1. monoclinic Zr2CrNa3S6 (space group #12): r2SCAN electric field gradient Vzz at Cr 7.58 ×10²¹ V/m², asymmetry parameter of the electric field gradient at Cr 0.21, abs(CQ) for Cr 27.5 MHz, highest zero-field quadrupole resonance frequency of the Cr nuclei 13.8 MHz, electric field gradient Vzz at Zr -2.77 ×10²¹ V/m², asymmetry parameter of the electric field gradient at Zr 0.37
2. glassy (Al2O3)0.73(Nb2O5)0.27: r2SCAN (remark: a learned potential made the glass) low-frequency dielectric constant 12.274